The (112) surface of Cu3Nb2O8 (P-1) (ending in O over O) was studied in r2SCAN, where its Δz of surface O (positive away from the slab center) equals 0.12 Å.
Within r²SCAN+U, the (101) surface of Sr3Fe2O5 (Immm) (ending in half a plane of Sr over Sr and O) is found to have a Δz of surface Sr (positive away from the slab center) of -0.28 Å.